According to r2SCAN+rVV10, non-crystalline Sn$_{0.67}$Ga$_{0.19}$Zn$_{0.14}$O$_{1.77}$ (remark: a learned potential made the glass; this method failed its lab check; its conductivities tend to be low) has a k$_{AF}$ (T = 600 K) of 0.967 W m-1 K-1.
According to r2SCAN+rVV10, non-crystalline C-Si-N (31 at.% Si and 18 at.% N, balance C, ρ = 2.903 g/cm³) (remark: a learned potential made the glass; this method failed its lab check; its conductivities tend to be low) has a k$_{AF}$ (T = 600 K) of 1.75 W m-1 K-1.
At the r2SCAN+rVV10 level, amorphous Zr54La46 oxynitride with 11% N (remark: a learned potential made the glass; this method failed its lab check; its conductivities tend to be low) shows a k$_{AF}$ (T = 100 K) of 0.424 W m-1 K-1, a k$_{AF}$ (T = 150 K) of 0.580 W m-1 K-1, a k$_{AF}$ (T = 200 K) of 0.689 W m-1 K-1, a k$_{AF}$ (T = 250 K) of 0.762 W m-1 K-1, a k$_{AF}$ (T = 400 K) of 0.872 W m-1 K-1 and a k$_{AF}$ (T = 500 K) of 0.904 W m-1 K-1.
At the r2SCAN+rVV10 level, non-crystalline Te$_{0.62}$Ge$_{0.23}$In$_{0.15}$ (remark: a learned potential made the glass; this method failed its lab check; its conductivities tend to be low) shows a k$_{AF}$ (T = 600 K) of 0.141 W m-1 K-1.
At the r2SCAN+rVV10 level, non-crystalline Te$_{0.69}$Sb$_{0.11}$Se$_{0.11}$S$_{0.09}$ (remark: a learned potential made the glass; this method failed its lab check; its conductivities tend to be low) shows a k$_{AF}$ (T = 600 K) of 0.147 W m-1 K-1.
At the r2SCAN+rVV10 level, non-crystalline Hf$_{0.87}$Lu$_{0.13}$O$_{1.94}$ (remark: a learned potential made the glass; this method failed its lab check; its conductivities tend to be low) shows a k$_{AF}$ (T = 600 K) of 0.993 W m-1 K-1.
According to r2SCAN+rVV10, non-crystalline Ge$_{0.45}$Se$_{0.38}$As$_{0.17}$ (remark: a learned potential made the glass; this method failed its lab check; its conductivities tend to be low) has a k$_{AF}$ (T = 600 K) of 0.211 W m-1 K-1.